{"compound": "rhombohedral MgZnS2", "space_group": "R3m, no. 160", "system": "electrons in the conduction band", "method": "r2SCAN + SOC", "(S²σ/τ)_max at T = 300 K [×10¹⁰ W/(m K² s)]": 2.0, "(S²σ/τ)_max at T = 600 K [×10¹⁰ W/(m K² s)]": 5.4, "(S²σ/τ)_max at T = 900 K [×10¹⁰ W/(m K² s)]": 9.6}